Mn-Co-Ga compound MnCoGa in P4/nmm
functional: DFT (r2SCAN)
unit cell volume: 149.5 Å³
number of formula units Z: 4